DFT results

crystal & space group & method & electron mass (at 13° from [10−1]) [m_e] & electron mass (along b) [m_e] & electron mass (at 33° from the normal to the ab plane) [m_e] \\
\hline
In3UI2Cl6 & C2/m & r2SCAN+U & 0.29 & 0.80 & 12 \\